DFT results

| Compound | Symmetry | Method | Magnetic moment at the Ni site [Bohr magnetons] | Magnetic moment at the Pd site [Bohr magnetons] |
|---|---|---|---|---|
| tetragonal NiPdPt6 | P4/mmm, #123 | DFT (r2SCAN) | 1.11 | 0.17 |